Within r2SCAN, tetragonal TiTaO₄ in P-4m2 (remark: another spin order may be lower) is found to have a net moment per formula unit of 0.98 μB. Within r2SCAN, cubic TiFeSb in F-43m is found to have a total spin moment per formula unit of 0.98 μB. Within LDA, tetragonal Co₂PtNi in P4/mmm is found to have a net magnetisation per formula unit of 4.50 μB. Within PBE, cubic YFeO₃ in Pm-3m (remark: another spin order may be lower) is found to have a total magnetic moment of 2.68 μB per formula unit. tetragonal CsIr₄Al₃Si in P4/nmm was studied in r²SCAN+rVV10, where its total magnetic moment per formula unit equals 0.00 μB. hexagonal Fe₃Sn in P6₃/mmc was studied in OFR2, where its magnetic moment equals 7.05 μB/formula unit. Within PBEsol, trigonal CsLaSi₂Te₂O₁₂ in P-3 is found to have a magnetic moment per formula unit of 0.00 μB. Within r2SCAN, trigonal Zr₂N₂S in P-3m1 is found to have a total spin moment of 0.00 μB per formula unit. Within r²SCAN+D4, trigonal Hf₂Zr₂C₃Cl₂ in P-3m1 is found to have a net magnetisation per formula unit of 0.00 μB. tetragonal Mn₄PdPtNi₄ in P4/m was studied in AM05 (remark: another spin order may be lower), where its net magnetic moment equals 16.74 μB per formula unit. trigonal KHgRuCl₆ in P312 was studied in r²SCAN+rVV10, where its total magnetic moment equals 0.00 μB per formula unit. AuBe in P213 was studied in r2SCAN, where its magnetic moment per formula unit equals 0.00 μB. orthorhombic Ba₂Mg₃O₅ in Pmmm was studied in r2SCAN, where its total spin moment equals 0.00 μB/formula unit. Within r²SCAN+rVV10, tetragonal Cs₂FeCl₆ in I4/mmm is found to have a magnetic moment of 4.00 μB per formula unit. Within PBE, orthorhombic Cs₂NaGaAs₂ in Ibam is found to have a total spin moment of 0.00 μB per formula unit. Cu3PdNi4 in R-3m was studied in r²SCAN+rVV10 (remark: another spin order may be lower), where its magnetic moment per formula unit equals 2.53 μB.